Simulation summary

Task: estimate the PBEsol, harmonic, at constant volume result for Ta2N3 in P-4m2.
Answer: harmonic heat capacity at 298 K by PBEsol 87.5 J/(mol K)

Q: What does PBEsol, harmonic, at constant volume give for Sr2Ti2O5 in P4/mmm?
A: The harmonic heat capacity at 298 K by PBEsol is 183.6 J/(mol K).

Q: What does PBEsol, harmonic, at constant volume give for lithium orthoborate (Li3BO3) in #160?
A: The harmonic heat capacity at 298 K by PBEsol is 113.4 J/(mol K).

Task: estimate the PBEsol, harmonic, at constant volume result for CsPaSe₃ in #221 (element: Cs).
Answer: harmonic heat capacity at 298 K by PBEsol 121.5 J/(mol K)